Calculations on LaGaN₂ in I4̄2d with r2SCAN+rVV10 yield a conventional cell volume of 229.3 Å³ and a number of atoms in the cell of 16. Calculations on Ag₂In₄AsPTe₄ in C222 with vdW-DF-cx yield a conventional cell volume (24 atoms) of 767.7 Å³. Calculations on AgTe2S in Cm with PBEsol yield a conventional cell volume of 198.2 Å³ and a number of atoms in the cell of 8. Calculations on LiBiOSe in P4/nmm with r²SCAN yield a conventional cell volume (8 atoms) of 142.1 Å³.